DFT results

Formula  Space group  Case  Method  Result  observed
In2Ga2GeO8  C2/m  -  MACE-MPA-0 (machine-learned potential)  lowest optical-branch frequency at the BZ center (negative for an imaginary mode) 91.47 cm^-1  -
monoclinic Ag₄KCsRb₂S₄  No. 12  +2% biaxial strain in the (100) plane, other dimensions held  r2SCAN  lowest optical-branch frequency at the BZ center (negative for an imaginary mode) 44.53 cm^-1  -
Sr2Cd2SiGe  P4mm  -  PET-MAD-S 1.6 (machine-learned potential)  lowest optical-branch frequency at the BZ center (negative for an imaginary mode) 87.57 cm^-1  -
trigonal B₃GaP₄  No. 156  -  LDA  lowest optical-branch frequency at the BZ center (negative for an imaginary mode) 93.42 cm^-1  -
monoclinic Au₂BaSiSe₂Te₂  No. 5  on the lattice of BaAg2SiSe2Te2  PBEsol  lowest optical-branch frequency at the BZ center (negative for an imaginary mode) 13.90 cm^-1  -
SrPbMg2O2S2  P3m1  -  r2SCAN+rVV10  lowest optical-branch frequency at the BZ center (negative for an imaginary mode) 45.76 cm^-1  -
NaGaAs  C2/m  +3.38% shear strain between [001] and [010]  HSE06  lowest optical-branch frequency at the BZ center (negative for an imaginary mode) 83.28 cm^-1  -
monoclinic BAl₂As₂Sb  No. 6  -  MACE-MPA-0 (machine-learned potential)  lowest optical-branch frequency at the BZ center (negative for an imaginary mode) 63.59 cm^-1  -
tetragonal GaIrCa₂N  No. 123  -  r2SCAN  lowest optical-branch frequency at the BZ center (negative for an imaginary mode) 18.21 cm^-1  -
CdS  R3m  -  r2SCAN  lowest optical-branch frequency at the BZ center (negative for an imaginary mode) 33.87 cm^-1; average high-frequency dielectric constant 5.448; n_avg (long-wavelength limit, mean over directions) 2.334  CdS (P63mc): electronic permittivity 5.26, refractive index 2.6 (at 530 nm)
hexagonal Al₆Ga₂Mn  No. 189  -  PBEsol  lowest optical-branch frequency at the BZ center (negative for an imaginary mode) 86.81 cm^-1  -
tetragonal Ga₂InP₃  No. 119  at 2 GPa  PET-MAD-S 1.6 (machine-learned potential)  lowest optical-branch frequency at the BZ center (negative for an imaginary mode) 73.64 cm^-1; direction-averaged lattice contribution to the thermal conductivity at room temperature 51.21 W m-1 K-1; basal-plane (⊥ c) lattice thermal conductivity at room temperature 58.56 W m-1 K-1; orientation-averaged phonon thermal conductivity at room temperature for isotopically pure material 53.78 W m-1 K-1  -